Compound; Symmetry; System; Method; Result
trigonal Na₂YO₂; #164; spin-orbit: if heavy; r²SCAN; resistivity at 300 K of a square wire 8 nm wide in r2SCAN, with any correction for spin-orbit coupling 23.3 μΩ cm
orthorhombic RhBe₂; #70; -; r²SCAN; "resistivity at 300 K of a square wire 8 nm wide in r2SCAN, with any correction for spin-orbit coupling 20.7 μΩ cm; Drude lifetime of the electrons at 300 K in r2SCAN, with any correction for spin-orbit coupling 8.4 fs; phonon-limited resistivity at 77 K by Ziman's formula in r2SCAN, with any correction for spin-orbit coupling 1.87 μΩ cm; plasma energy in r2SCAN, with any correction for spin-orbit coupling 5.64 eV; rise of the phonon-limited resistivity with temperature at 300 K in r2SCAN, with any correction for spin-orbit coupling 0.424 % per K; ratio of the highest to the lowest resistivity by direction in r2SCAN, with any correction for spin-orbit coupling 1.83"
tetragonal Zr₄InGe₇; #119; -; r²SCAN; "resistivity at 300 K of a square wire 8 nm wide in r2SCAN, with any correction for spin-orbit coupling 52.6 μΩ cm; Drude lifetime of the electrons at 300 K in r2SCAN, with any correction for spin-orbit coupling 19.2 fs; phonon-limited resistivity at 77 K by Ziman's formula in r2SCAN, with any correction for spin-orbit coupling 4.64 μΩ cm; plasma energy in r2SCAN, with any correction for spin-orbit coupling 2.76 eV; rise of the phonon-limited resistivity with temperature at 300 K 0.368 % per K; ratio of the highest to the lowest resistivity by direction in r2SCAN, with any correction for spin-orbit coupling 2.67"
Mg3InB2; P3m1; spin-orbit: if heavy; r²SCAN; resistivity at 300 K of a square wire 8 nm wide in r2SCAN, with any correction for spin-orbit coupling 17.3 μΩ cm
tetragonal Sc₄TiN₅; #139; -; r²SCAN; "resistivity at 300 K of a square wire 8 nm wide in r2SCAN, with any correction for spin-orbit coupling 51.5 μΩ cm; Drude lifetime of the electrons at 300 K in r2SCAN, with any correction for spin-orbit coupling 12.5 fs; phonon-limited resistivity at 77 K by Ziman's formula in r2SCAN, with any correction for spin-orbit coupling 2.53 μΩ cm; plasma energy in r2SCAN, with any correction for spin-orbit coupling 3.57 eV; rise of the phonon-limited resistivity with temperature at 300 K in r2SCAN, with any correction for spin-orbit coupling 0.444 % per K; ratio of the highest to the lowest resistivity by direction 2.06"